Calculated properties

1. Y<sub>4</sub>RuAl (C2/c): r2SCAN absolute value of eQV_zz/h at the aluminum nucleus 6.85 MHz, maximum aluminum nuclear quadrupole resonance (NQR) frequency 1.96 MHz
2. W<sub>59</sub>Cu<sub>29</sub>Al<sub>12</sub> metallic glass (at.%): r2SCAN (remark: a learned potential made the glass; some cells are partly ordered) Kubo-Greenwood dc resistivity at room temperature 165 uOhm cm
3. SrCu<sub>2</sub>GeP (I4mm): MACE-MPA-0 (machine-learned potential) frequency of the lowest Γ-point optical mode (negative values denote imaginary frequencies) 20.28 1/cm
4. NiPdAs (P-62m): r2SCAN mean atoms-in-molecules (AIM) charge on Ni 0.17 e, mean atoms-in-molecules (AIM) charge on Pd -0.03 e, mean atoms-in-molecules (AIM) charge on As -0.14 e
5. Zn<sub>2</sub>Ge<sub>3</sub>O<sub>8</sub> (P4<sub>3</sub>32), temperature: 300: PBEsol κ<sub>lat</sub>,c (300 K, BTE, PBEsol) 10.20 W/(m K)
6. Y<sub>2</sub>Te<sub>3</sub> (R-3m): HSE06 calculated min. direct gap 2.28 eV, bandgap calculated with spin–orbit coupling (SOC) 1.27 eV
7. AgCu2TaTe4 (P-42m), (001) surface: r²SCAN+rVV10 (remark: may be polar) E<sub>surf</sub> 0.58 J/m²
8. Zr9Mo4Ir (P63/mmc): r2SCAN heat of formation -0.20 eV per atom
9. CsLiSe (P4/nmm): LDA (VWN) (remark: doubtful) m<sub>e</sub>* 0.61 m0
10. V<sub>8</sub>Cr<sub>2</sub>Mn (C2/m): r2SCAN log-log slope of magnetic moment versus volume 17.5, B 122 GPa
11. Sc<sub>4</sub>COS<sub>2</sub> (P2/m): HSE06 calculated energy band gap 0.00 eV
12. HfZr<sub>2</sub>Ni<sub>4</sub>Sb<sub>4</sub> (I-42m): r2SCAN shear modulus 69.5 GPa, E-modulus 175 GPa, Poisson's coefficient ν 0.26, density 8.17 g/cm^3, B 119 GPa, elastic anisotropy index Aᵁ 0.04
13. Sc2CrMoN5 (P3m1): r2SCAN energy above the convex hull of competing phases 66 meV/atom, cohesive energy per atom 5.83 eV per atom
14. RuCu2Al (F-43m): r2SCAN (remark: without LO-TO splitting) ω<sub>max</sub>(Γ) 315 1/cm
15. Fe<sub>55</sub>Co<sub>18</sub>B<sub>8</sub>P<sub>19</sub> metallic glass (at.%): r2SCAN (remark: a learned potential made the glass; this method failed its lab check) phonon contribution to the thermal conductivity at room temperature 0.81 W/(m K)
16. In3Al2BiSb4 (R3m): r²SCAN+rVV10 magnetic moment 0.00 μB/atom
17. SrZnO<sub>2</sub>(001) with an YPt<sub>3</sub>(111) overlayer: r²SCAN+rVV10 (remark: this method failed a lab check: work of separation) work of interfacial separation 1.81 J/m²
18. ahlfeldite (NiSeO<sub>3</sub>·2H<sub>2</sub>O), at 300 K: r²SCAN+U intragranular κ<sub>lat</sub> along the a axis (grain size 100 nm) 3.1 W/(m K), intragranular κ<sub>lat</sub> along the b axis (grain size 100 nm) 2.1 W/(m K), κ<sub>L</sub> ∥ c (within one 100 nm grain) 2.2 W/(m K)
19. Sc(NH3)Cl3 (P-1), holes: HSE06 + spin-orbit coupling absolute Seebeck coefficient S(T = 300 K) at doping level N = 1e+18 cm⁻³ 629 uV/K, absolute Seebeck coefficient S(T = 300 K) at doping level N = 1e+19 cm⁻³ 431 uV/K, absolute Seebeck coefficient S(T = 300 K) at doping level N = 1e+20 cm⁻³ 237 uV/K, absolute Seebeck coefficient S(T = 300 K) at doping level N = 1e+21 cm⁻³ 81 uV/K
20. Y<sub>6</sub>ScInN<sub>8</sub> (P2/m): PET-OMat-S (machine-learned potential) heat of formation -1.54 eV per atom
21. Cr(110) bonded to LaInO<sub>3</sub>(010) (orthorhombic perovskite type): r²SCAN+rVV10 (remark: the interface didn't stay intact) vertical distance across the interface 1.12 Å
22. K3Zn2Cl2F5 (I4/mmm): r2SCAN electric field gradient V<sub>zz</sub> at Zn -2.44 ×10²¹ V/m², Zn-site field-gradient asymmetry parameter 0.00, absolute value of eQV_zz/h at the zinc nucleus 7.19 MHz, maximum zinc nuclear quadrupole resonance (NQR) frequency 2.16 MHz, electric field gradient V<sub>zz</sub> at Cl 8.76 ×10²¹ V/m², Cl-site field-gradient asymmetry parameter 0.00
23. CaBe<sub>2</sub>P<sub>2</sub> (P-3m1): r2SCAN volume 16.0 Å³ per atom
24. Cs<sub>2</sub>RbMgCl<sub>5</sub> (Immm): r2SCAN r2SCAN gap without SOC 5.15 eV
25. La<sub>2</sub>Mo<sub>2</sub>O<sub>9</sub> (P1): r2SCAN Pugh ratio (K/G) 2.66, longitudinal elastic wave velocity (v<sub>l</sub>) 4.20 km s⁻¹, transverse speed of sound 2.10 km s⁻¹, Debye sound velocity v<sub>D</sub> 2.36 km s⁻¹, Debye temperature (Θ<sub>D</sub>) 288 K, minimum lattice thermal conductivity κ<sub>min</sub> 0.79 W/(m K)
26. ScIrSb (Pnma): r2SCAN wavelength at the reflectance minimum 620 nm, reflectance at the dip minimum 40 %
27. Hf<sub>3</sub>Rh<sub>2</sub>In<sub>3</sub> (P-62m): r2SCAN maximum phonon energy 23 meV
28. LiCuAl<sub>2</sub>Se<sub>4</sub> (I-4): LC-ωPBE frequency of the lowest Γ-point optical mode (negative values denote imaginary frequencies) 73.00 1/cm
29. BaLaPt2As2 (P-3m1): r2SCAN 400–700 nm absorption cross section per volume of a sphere in water in the small-particle limit 18 μm²/μm³, 700–1350 nm absorption cross section per volume of a sphere in water in the small-particle limit 5.9 μm²/μm³
30. Ta<sub>2</sub>Rh<sub>2</sub>In(101) slab (I4/mmm), 9.3 Å film: r²SCAN+SOC workfunction 4.15 eV
31. Sc<sub>3</sub>CoRh<sub>2</sub> (P4/mmm): r2SCAN wavelength at the reflectance minimum 430 nm, reflectance at the dip minimum 38 %
32. MgGaRhO<sub>4</sub> (Imma), holes: HSE06 + spin-orbit coupling absolute Seebeck coefficient S(T = 300 K) at doping level N = 1e+18 cm⁻³ 572 uV/K, absolute Seebeck coefficient S(T = 300 K) at doping level N = 1e+19 cm⁻³ 375 uV/K, absolute Seebeck coefficient S(T = 300 K) at doping level N = 1e+20 cm⁻³ 186 uV/K, absolute Seebeck coefficient S(T = 300 K) at doping level N = 1e+21 cm⁻³ 56 uV/K